Computed values

| compound | symmetry | case | theory | remark | result |
|---|---|---|---|---|---|
| Li4NF | I41/a, No. 88 | - | PBEsol, at 300 K with vibrations | - | finite-temperature volume V at room temperature (DFT-PBEsol, vibrations included) 9.86 Å³/atom |
| zinc-blende GaSb | F-43m | +0.75% biaxial strain in the (110) plane | PBE | - | elastic strain energy 1.023 meV atom⁻¹; mean in-plane stress σ_∥ (positive = tensile) 0.723 GPa |
| CeIrSi2 | Cmcm, No. 63 | - | r²SCAN | - | volume 18.6 Å³/atom |
| CdCS3 | R-3c | - | PBE0@PBE | - | calculated E_gap 2.26 eV |
| ordered PbS0.25Se0.75 | P4/mmm, No. 123 | - | B3LYP | doubtful: it includes the strain energy of another functional's geometry | ΔE relative to Pmm2 1.05 meV atom⁻¹ |
| Rh2Te3 | R-3c, No. 167 | - | PBEsol, Reuss's bound at 300 K | - | PBEsol-calculated K_Reuss at room temperature 106 GPa |
| BPO3F2 | Cc, No. 9 | - | r²SCAN | - | volume 11.4 Å³/atom |
| BaLaNiO4 | I4mm, No. 107 | - | r²SCAN+U | the magnetic order is undecided | largest atomic magnetic moment 1.25 μ_B; saturation magnetic polarisation J_s 0.12 T; magnitude of the spin polarization at the Fermi level 100 %; E(lowest non-FM order) − E(FM) 0.0 meV per magnetic atom |
| NaBeN | P63/mmc, No. 194 | - | r²SCAN | - | formation energy from the elements -0.67 eV/atom |
| titanium orthosilicate | P2, No. 3 | biaxially strained by -1.5% in the (001) plane, cell otherwise fixed | PBEsol | - | ⟨d_NN⟩ 1.676 Å; shortest bond length from O to its first coordination sphere 1.626 Å; maximum distance from O to its first-shell neighbors 1.812 Å |
| Sr4NiRe2O12 | R-3m, No. 166 | - | r²SCAN+U | the magnetic order is undecided | net magnetization 0.11 μB per atom |
| GdMg5 | F-43m, No. 216 | - | r²SCAN | - | density ρ 3.10 g/cm³; E_coh per atom 2.10 eV/atom; total DOS at the Fermi energy 0.49 per eV per atom |
| CaZn2P2 | P-3m1 | -3% uniaxial strain along [0001], other dimensions held | PBEsol | - | electron band mass 0.32 m_e |
| YHfF7 | P21, No. 4 | - | r²SCAN | - | formation energy from the elements -4.25 eV/atom |
| Ag3Ni2F7 | C2/m | - | r²SCAN+U | the magnetic order is undecided | largest atomic magnetic moment 1.73 μ_B; saturation magnetic polarisation J_s 0.30 T; E(lowest non-FM order) − E(FM) 0.0 meV per magnetic atom |
| Na3Mn4AgBi4 | I4mm, No. 107 | - | r²SCAN+rVV10 | - | density ρ 6.80 g/cm³; energy relative to competing phases 51 meV atom⁻¹; E_coh per atom 2.76 eV/atom; total DOS at the Fermi energy 0.11 per eV per atom |